With r²SCAN+U+rVV10, we obtain for KBaCrCl6 in P-31c a Cr atomic magnetic moment μ(Cr) of 2.75 μ_B.